r²SCAN+U run on rhombohedral Co2Fe3NbP6O24 [R3] finished: mean Co Bader volume = 10.9 Å3, mean Fe Bader volume = 7.5 Å3, mean Nb Bader volume = 8.9 Å3, mean P Bader volume = 2.8 Å3, mean O Bader volume = 15.2 Å3
r²SCAN+rVV10 run on Ag2GaAlSe4 [I-4], (101) surface, ending in Se over Ga, from the bulk band edges finished: surface ionization energy = 5.87 eV
r²SCAN run on rhombohedral ZrPu4O10 [R-3m] finished: cell volume per atom = 12.7 A^3/atom
r²SCAN run on tetragonal Pd2Ca4N [I4/mmm], neutral O interstitial, 35-atom cell, μi = μi(pure element) finished: formation energy = -4.06 eV
r²SCAN+rVV10 run on monoclinic UCs2S3 [C2/m] finished: conduction-band effective mass along a = 4.8 mₑ
MACE-MPA-0 (machine-learned potential) run on orthorhombic PtRu3Zr2Si3 [Amm2] finished: lowest zone-centre optic mode frequency (negative when imaginary) = 71.77 cm-1
r²SCAN+rVV10 shifted to the HSE06 gap run on Ca3AsP [C2/c] finished: long-wavelength limit of the optical refractive index n∞ = 2.65, optical permittivity ε_opt = 7.03, index of refraction at 589 nm = 3.22, long-wavelength birefringence = 0.036, birefringence value (Δn) at λ = 589 nm = 0.114, direct-transition absorption onset at α = 1 × 10⁴ cm⁻¹ = 2.09 eV
r²SCAN+SOC run on HgIn4P4S [R3m] (remark: The undoped crystal's own electrons and holes change the coefficient by 10 μV/K or more up to 10¹⁸ per cm³ at 900 K, and the second set's often at heavier doping and lower temperature too. Those values hang on the gap, and on giving electrons and holes the same relaxation time. r2SCAN usually makes a gap too narrow. HSE06 gives these bands a gap of 1.16 eV) finished: Seebeck coefficient at zero doping and T = 600 K = -505 μV/K, Seebeck coefficient at zero doping and T = 900 K = -330 μV/K